Simulation summary

monoclinic Sr3Ca3HfO8 [C2/m, #12] (+2% axial strain in the [001] direction) was studied in DFT (PBEsol), where its calculated E_g (direct) equals 3.814 eV.

orthorhombic ScSn [Cmcm, #63] (wavelength: 633, thickness: 10) was studied in r2SCAN, from the optical spectrum, where its Drude plasma frequency equals 3.67 eV.

the ZnGa2Te4(100)/NbRuSb(100) heterointerface was studied in r2SCAN+rVV10 with HSE06 band edges, where its VBO (ZnGa2Te4 − NbRuSb) equals 0.45 eV and its CBO (ZnGa2Te4 − NbRuSb) equals 0.99 eV.

tetragonal Cs2EuV4O12 [P4/mmm, #123] was studied in r2SCAN meta-GGA, where its vanadium 3d occupation number per atom equals 3.0, its band center ε_3d − E_F of occupied V states equals -6.06 eV, its oxygen 2p occupation number per atom equals 4.8 and its band center ε_2p − E_F of occupied O states equals -5.11 eV.